Simulation summary

1. Th2PoO6 (Imm2): DFT-PBEsol unit cell volume (18 atoms) 253.4 Å³
2. TiPtSi (No. 62): DFT-PBEsol unit cell volume (12 atoms) 174.5 Å³, volume per atom 14.54 Å³
3. ZrRu3B2 (No. 191): DFT-r2SCAN unit cell volume 75.42 Å³, number of formula units Z 1
4. SrMg4Au5 (No. 123): DFT-r2SCAN unit cell volume (10 atoms) 192.7 Å³
5. CsIF8 (P4/nmm): DFT-r2SCAN unit cell volume 318.6 Å³, number of atoms in the cell 20
6. SrLu2O4 (Fd-3m): DFT-r2SCAN unit cell volume (56 atoms) 887.0 Å³
7. Ge2GaSb3Te4Se4 (Cm): PET-OMAD-S (machine-learned potential) unit cell volume 765.2 Å³, number of atoms in the cell 28
8. Mg2Pb2SSe3 (P3m1): MACE-MPA-0 (machine-learned potential) unit cell volume (8 atoms) 258.2 Å³
9. TiGeVO6 (P42nm): r2SCAN+U unit cell volume 177.7 Å³, number of atoms in the cell 18
10. SnGeSeTe (Pmm2): DFT-PBEsol unit cell volume 110.1 Å³, number of formula units Z 1
11. Al3NPAs (No. 156): DFT (LDA) unit cell volume 104.0 Å³, number of atoms in the cell 6
12. Pt2NiSi3 (No. 160): PET-MAD-S 1.6 (machine-learned potential) unit cell volume (hexagonal axes, 18 atoms) 277.3 Å³, volume per atom 15.41 Å³
13. Ba2PbTiO6 (No. 99): optB88-vdW+U unit cell volume 149.1 Å³, number of atoms in the cell 10
14. SnWO5 (Pmn21): PET-OMat-S (machine-learned potential) (remark: doubtful) unit cell volume (Z = 2) 203.9 Å³, volume per atom 14.56 Å³
15. Fe6SeO12 (No. 148): DFT-r2SCAN unit cell volume (hexagonal axes) 563.7 Å³, number of atoms in the cell 57, volume per atom 9.890 Å³
16. SnGeSe4 (No. 164): r2SCAN+D3(BJ) unit cell volume (6 atoms) 147.4 Å³